Computed values

Formula; Space group; System; Functional; Result
CrO6PbSb; P-31c; -; r2SCAN+U; "field gradient Vzz (Pb) -2.33 ×10²¹ V/m²; field gradient's asymmetry (Pb) 0.01; field gradient Vzz (Cr) 0.25 ×10²¹ V/m²; field gradient's asymmetry (Cr) 0.24; quadrupole coupling size (Cr) 0.901 MHz; highest NQR line (Cr) 0.455 MHz"
Ga4GeSb2Te; I-4; temperature: 600, bands: hse06, carriers: holes, doping: 19; AMSET without the carriers' screening of phonons (r2SCAN's bands fitted to HSE06's, with spin-orbit coupling); "mobility of holes at 600 K by AMSET 214 cm²/(V s); mobility of holes at 600 K by AMSET along the second-best axis 217 cm²/(V s); share of polar phonons in the pure crystal's scattering of holes at 600 K 82 %; rate at which polar phonons scatter holes in the pure crystal at 600 K 18.1 per ps; mobility with 10¹⁹ holes per cm³ at 600 K by AMSET 138 cm²/(V s); conductivity with 10¹⁹ holes per cm³ at 600 K by AMSET 221 S/cm"
Ag2F7Pb2Rb; Immm; -; DFT-r2SCAN; "energy above hull 49 meV/atom; cohesive energy 3.63 eV/atom; density 6.57 g/cm³; formation energy with spin-orbit coupling -2.052 eV/atom"
BeF6Li4; Cc; -; DFT-r2SCAN; "mean Bader basin volume (Li) 3.1 Å³; mean Bader basin volume (Be) 1.2 Å³; mean Bader basin volume (F) 16.0 Å³"